Hf₄ZnAlN₂ in P-6m2
functional: SevenNet-0 (machine-learned potential)
G_H: 55.66 GPa
Hill Young's modulus E_H: 147.8 GPa
elastic tensor component C11: 229.0 GPa
elastic tensor component C12: 99.42 GPa
elastic tensor component C13: 111.7 GPa
elastic tensor component C33: 187.1 GPa

Cs₂Pd₃ScF₁₂ in R-3m
functional: r²SCAN
mean atomic volume: 17.6 Å3/atom